Computed values

When YOBr (yttrium oxide bromide) (P4/nmm, tetragonal) is calculated with DFT (r2SCAN), the formation enthalpy is -3.24 eV/atom.